DFT results

ordered SrZnGe<sub>0.5</sub>Si<sub>0.5</sub> (space group No. 187) | DFT (r2SCAN) | field gradient Vzz (Sr): -1.20 ×10²¹ V/m² | field gradient's asymmetry (Sr): 0.00 | quadrupole coupling size (Sr): 8.85 MHz | highest NQR line (Sr): 1.48 MHz | field gradient Vzz (Ge): -1.33 ×10²¹ V/m² | field gradient's asymmetry (Ge): 0.00
ScCo<sub>6</sub>Si<sub>6</sub> (space group No. 191) | DFT (r2SCAN) | field gradient Vzz (Sc): -1.36 ×10²¹ V/m² | field gradient's asymmetry (Sc): 0.00 | quadrupole coupling size (Sc): 7.26 MHz | highest NQR line (Sc): 1.56 MHz | field gradient Vzz (Co): -3.05 ×10²¹ V/m² | field gradient's asymmetry (Co): 0.29
PtSn<sub>2</sub> (space group No. 58) | DFT (r2SCAN) | field gradient Vzz (Sn): -15.1 ×10²¹ V/m² | field gradient's asymmetry (Sn): 0.12
Ca<sub>4</sub>PdAg<sub>3</sub> (space group No. 25) | DFT (r2SCAN) | field gradient Vzz (Pd): -4.40 ×10²¹ V/m² | field gradient's asymmetry (Pd): 0.49 | quadrupole coupling size (Pd): 70.2 MHz | highest NQR line (Pd): 20.2 MHz
Tl<sub>2</sub>CaInBr<sub>5</sub> (space group No. 36) | r2SCAN+rVV10 | field gradient Vzz (Ca): -0.65 ×10²¹ V/m² | field gradient's asymmetry (Ca): 0.71 | quadrupole coupling size (Ca): 0.642 MHz | highest NQR line (Ca): 0.130 MHz | field gradient Vzz (In): -5.10 ×10²¹ V/m² | field gradient's asymmetry (In): 0.44
Sr<sub>2</sub>PbHfO<sub>6</sub> (space group No. 14) | DFT (r2SCAN) | field gradient Vzz (Sr): -4.86 ×10²¹ V/m² | field gradient's asymmetry (Sr): 0.35 | quadrupole coupling size (Sr): 35.8 MHz | highest NQR line (Sr): 5.91 MHz | field gradient Vzz (Pb): 2.77 ×10²¹ V/m² | field gradient's asymmetry (Pb): 0.69
Mg2SiTe4 (space group Pnma) | r2SCAN+rVV10 | field gradient Vzz (Si): -0.36 ×10²¹ V/m² | field gradient's asymmetry (Si): 0.30
Y<sub>2</sub>Au<sub>4</sub>In<sub>3</sub> (space group No. 164) | DFT (r2SCAN) | field gradient Vzz (Y): 1.17 ×10²¹ V/m² | field gradient's asymmetry (Y): 0.00
Ca<sub>2</sub>YZn<sub>4</sub>Ge<sub>4</sub> (space group No. 71) | DFT (r2SCAN) | field gradient Vzz (Ca): -0.69 ×10²¹ V/m² | field gradient's asymmetry (Ca): 0.92 | quadrupole coupling size (Ca): 0.677 MHz | highest NQR line (Ca): 0.132 MHz | field gradient Vzz (Y): -2.22 ×10²¹ V/m² | field gradient's asymmetry (Y): 0.67
Cs2TlVOF5 (space group I4mm) | r2SCAN+U | field gradient Vzz (Cs): -1.04 ×10²¹ V/m² | field gradient's asymmetry (Cs): 0.49 | quadrupole coupling size (Cs): 0.086 MHz | highest NQR line (Cs): 0.018 MHz | field gradient Vzz (Tl): -4.06 ×10²¹ V/m² | field gradient's asymmetry (Tl): 0.00
Y<sub>6</sub>Ru<sub>5</sub>Cu (space group No. 71) | DFT (r2SCAN) | field gradient Vzz (Cu): 1.04 ×10²¹ V/m² | field gradient's asymmetry (Cu): 0.14 | quadrupole coupling size (Cu): 5.55 MHz | highest NQR line (Cu): 2.78 MHz
BaIrPdIn<sub>2</sub> (space group No. 129) | DFT (r2SCAN) | field gradient Vzz (Ba): 0.91 ×10²¹ V/m² | field gradient's asymmetry (Ba): 0.00 | quadrupole coupling size (Ba): 5.19 MHz | highest NQR line (Ba): 2.60 MHz | field gradient Vzz (Pd): 7.86 ×10²¹ V/m² | field gradient's asymmetry (Pd): 0.00
CrFeB (space group No. 62) | DFT (r2SCAN) | field gradient Vzz (B): 0.29 ×10²¹ V/m² | field gradient's asymmetry (B): 0.83 | quadrupole coupling size (B): 0.288 MHz | highest NQR line (B): 0.160 MHz
Ni<sub>3</sub>Cu<sub>2</sub>Ga<sub>8</sub> (space group No. 65) | DFT (r2SCAN) | field gradient Vzz (Cu): 0.54 ×10²¹ V/m² | field gradient's asymmetry (Cu): 0.29 | quadrupole coupling size (Cu): 2.86 MHz | highest NQR line (Cu): 1.45 MHz
LaNi8Si3 (space group C2/c) | DFT (r2SCAN) | field gradient Vzz (La): 2.50 ×10²¹ V/m² | field gradient's asymmetry (La): 0.07 | quadrupole coupling size (La): 12.4 MHz | highest NQR line (La): 2.66 MHz
Mn5SnO8 (space group C2) | r2SCAN+U | field gradient Vzz (Sn): -1.22 ×10²¹ V/m² | field gradient's asymmetry (Sn): 0.44